{"formula": "TaBiBa2O6", "sg": "#148", "xc": "DFT (PBEsol)", "conventional cell volume (hexagonal axes) [Å³]": 465.8, "number of formula units Z": 3, "volume per atom [Å³]": 15.53}
{"formula": "Co4MnTh", "sg": "#216", "xc": "r2SCAN meta-GGA", "cell volume V (24 atoms) [Å³]": 347.8}
{"formula": "Cu3CoNi2P3", "sg": "Amm2", "xc": "DFT (PBE)", "unit cell volume (18 atoms) [Å³]": 215.2, "volume per atom [Å³]": 11.96}
{"formula": "SnZnGePAs", "sg": "#1", "xc": "PET-MAD-S 1.6 (machine-learned potential)", "volume of the conventional unit cell [Å³]": 109.7, "number of formula units Z": 1}